First-principles data

Compound, Space group, Method, Result
BaKP, "F-43m, #216", LDA, volume of the unit cell 410.5 Å³; number of formula units Z 4; volume per atom 34.21 Å³
In3Cu, "P6_3/mmc, #194", PBEsol, volume of the unit cell 174.9 Å³; number of atoms in the cell 8; volume per atom 21.86 Å³
alpha-Sm, R-3m, vdW-DF-cx, "volume of the unit cell (hexagonal axes, 9 atoms) 286.5 Å³"
Re3Nd2Si5, "P4/mnc, #128", r²SCAN, volume of the unit cell (Z = 4) 690.8 Å³